Simulation summary

Task: estimate the PBEsol result for inverse Heusler Fe2CoGe.
Answer: unit cell volume 178.6 Å³ and number of atoms in the cell 16

Q: What does optB88-vdW give for MoGeSi [P-62m]?
A: The unit cell volume (9 atoms) is 140.5 Å³.

Task: estimate the BEEF-vdW result for CsKAuP [Ama2].
Answer: unit cell volume (Z = 4) 546.3 Å³

Q: What does rVV10 give for InI [Cmme]?
A: The unit cell volume is 309.8 Å³ and the number of formula units Z is 4.

Q: What does r2SCAN+rVV10 give for α-platinic oxide [P-3m1]?
A: The unit cell volume is 33.97 Å³ and the number of atoms in the cell is 3.

Task: estimate the PBE result for HfZr3S8 [Pmmm].
Answer: unit cell volume 244.3 Å³, number of formula units Z 1 and volume per atom 20.36 Å³

Task: estimate the SevenNet-l3i5 (machine-learned potential) result for W2PdNi [Pmmm].
Answer: unit cell volume (4 atoms) 58.47 Å³

Task: estimate the r²SCAN result for Ca2MgP2 [Cmc21].
Answer: unit cell volume 471.4 Å³ and number of atoms in the cell 20

Task: estimate the r²SCAN result for BaSr5Au3 [P2/m].
Answer: unit cell volume 771.7 Å³, number of atoms in the cell 18 and volume per atom 42.87 Å³

Q: What does PBEsol give for Rb2AcBiS4 [P2/m]?
A: The unit cell volume is 239.5 Å³, the number of atoms in the cell is 8 and the volume per atom is 29.93 Å³.

Task: estimate the PBE+D3(BJ) result for ZrPtS4 [P2/m].
Answer: unit cell volume (6 atoms) 118.1 Å³

Task: estimate the r2SCAN+U result for K2NiTeO6 [R3].
Answer: unit cell volume (hexagonal axes) 417.3 Å³ and number of formula units Z 3

Q: What does HSE06 give for Pb3SnS4 [R-3m]?
A: The unit cell volume (hexagonal axes, Z = 3) is 625.9 Å³.

Q: What does r²SCAN give for Pt2NiGa [Pmmn]?
A: The unit cell volume (8 atoms) is 110.6 Å³.

Q: What does r²SCAN give for Cs2AgCuF6 [Fm-3m]?
A: The unit cell volume (Z = 4) is 652.8 Å³.

Task: estimate the r²SCAN result for LaAg2Ga2 [I4/mmm].
Answer: unit cell volume 210.5 Å³ and number of formula units Z 2

Q: What does MACE-MPA-0 (machine-learned potential) give for Li3AlGa2O6 [C2/m]?
A: The unit cell volume (24 atoms) is 212.0 Å³.

Task: estimate the TM result for Hf4GaPb [I422].
Answer: unit cell volume (12 atoms) 250.8 Å³ and volume per atom 20.90 Å³

Task: estimate the r²SCAN result for HfZrTa2Si2 [I4mm].
Answer: unit cell volume 215.2 Å³ and number of formula units Z 2

Q: What does r2SCAN+rVV10 give for CaNiOS [Cmc21]?
A: The unit cell volume (16 atoms) is 247.1 Å³.

Task: estimate the r2SCAN+SOC result for GaB3P3Sb [Cm].
Answer: unit cell volume (Z = 2) 242.9 Å³

Q: What does PET-OMAD-S (machine-learned potential) give for Pb6SnS7 [R-3]?
A: The unit cell volume (hexagonal axes) is 1068 Å³ and the number of formula units Z is 3.

Task: estimate the r²SCAN result for layered LiCoO2 [R-3m].
Answer: unit cell volume (hexagonal axes, Z = 3) 95.25 Å³

Task: estimate the PBEsol result for Ag2InGaTe4 [I-4].
Answer: unit cell volume 502.3 Å³ and number of formula units Z 2

Q: What does PBEsol give for CuInHfO4 [Imma] (remark: doubtful: a reported test of magnetic order or of stability may not show what is said of it)?
A: The unit cell volume (Z = 4) is 335.9 Å³.

Task: estimate the PET-MAD-S 1.6 (machine-learned potential) result for Cu4CdSn [C2/m].
Answer: unit cell volume (Z = 2) 176.5 Å³ and volume per atom 14.71 Å³

Task: estimate the r²SCAN result for LiLaSb2 [I4/mmm].
Answer: unit cell volume 432.3 Å³ and number of formula units Z 4

Q: What does r²SCAN give for Sc3Ti4WN8 [R-3m]?
A: The unit cell volume (hexagonal axes, Z = 3) is 485.3 Å³ and the volume per atom is 10.11 Å³.

Task: estimate the PBE result for KAu4Sn2 [I4/mcm].
Answer: unit cell volume (Z = 4) 689.2 Å³ and volume per atom 24.61 Å³

Task: estimate the r²SCAN result for olivine-type beryllium aluminium oxide.
Answer: unit cell volume (28 atoms) 227.4 Å³ and volume per atom 8.120 Å³

Q: What does r²SCAN give for La3Mg3HfTaO12 [P1]?
A: The unit cell volume is 250.8 Å³, the number of atoms in the cell is 20 and the volume per atom is 12.54 Å³.

Q: What does r2SCAN+rVV10 give for Ni3TeSe [R3]?
A: The unit cell volume (hexagonal axes) is 238.7 Å³, the number of formula units Z is 3 and the volume per atom is 15.91 Å³.